DFT results

NaZnNb3O9 (Cc)
functional: DFT-r2SCAN
conventional cell volume: 672.0 Å³
number of atoms in the cell: 56

Hf3Zr3N8 (R-3m, #166)
functional: PET-OMat-S (machine-learned potential)
unit cell volume (hexagonal axes): 566.4 Å³
number of formula units Z: 3

Pd6Au5In (P2/m)
functional: DFT-r2SCAN
conventional cell volume: 196.4 Å³
number of atoms in the cell: 12

Pd2S3 (Pmmn, #59)
functional: r²SCAN+rVV10
volume of the unit cell (10 atoms): 212.1 Å³

zinc-blende SiGe (F-43m)
functional: DFT (LDA)
unit-cell volume: 168.7 Å³
number of atoms in the cell: 8

VRuIrSi3 (Pmm2, #25)
functional: DFT-r2SCAN
cell volume V (Z = 1): 91.56 Å³
volume per atom: 15.26 Å³

Ge3Si3N8 (Pm, #6)
functional: optB88-vdW
unit cell volume: 165.2 Å³
number of atoms in the cell: 14

SrCaLu2O5 (P21/m, #11)
functional: DFT-r2SCAN
unit cell volume (Z = 8): 1014 Å³

TiV (P4/nmm, #129)
functional: DFT-PBE
unit cell volume: 308.6 Å³
number of formula units Z: 10
volume per atom: 15.43 Å³

Lu4Pd3PtP4 (Fmm2, #42)
functional: SevenNet-0 (machine-learned potential)
conventional cell volume: 878.0 Å³
number of atoms in the cell: 48

AgHg2GaSe2S2 (Fmm2, #42)
functional: TPSSh
cell volume: 828.2 Å³
number of formula units Z: 4

ZrTi2Fe2Rh3Sn3 (P3m1)
functional: DFT-r2SCAN
unit cell volume: 183.6 Å³
number of atoms in the cell: 11
volume per atom: 16.69 Å³

SrIrGe3 (I4mm, #107)
functional: DFT-r2SCAN
volume of the conventional unit cell (Z = 2): 203.5 Å³

TlRu2O4(AsO4) (C2, #5)
functional: DFT-r2SCAN
conventional cell volume: 998.6 Å³
number of formula units Z: 6
volume per atom: 13.87 Å³

GaIn3As2BiSb (Cm, #8)
functional: DFT-HSE06
unit-cell volume: 494.1 Å³
number of atoms in the cell: 16

ZrSi2N4 (Cc)
functional: PET-OMAD-S (machine-learned potential)
cell volume V: 300.0 Å³
number of formula units Z: 4